Simulation summary

| formula | symmetry | case | method | DMFT magnetic-ion character of the band-edge states (lesser of the two edge values, 0 if there is no gap or a broad band defines it) [%] |
|---|---|---|---|---|
| cubic SrVO<sub>3</sub> | - | double counting: fixed, bands: r2scan, kelvin: 600 | r2SCAN+DMFT at 600 K with a fixed double counting | 0.00 |
| Li<sub>3</sub>Fe<sub>2</sub>IrAs<sub>3</sub> | Pmmn, No. 59 | double counting: fixed, bands: r2scan, kelvin: 600 | r2SCAN+DMFT at 600 K with a fixed double counting | 0.00 |